MgRu2Te5 (space group P21/c), no spin / DFT (r2SCAN) / volume: 24.8 Å³ per atom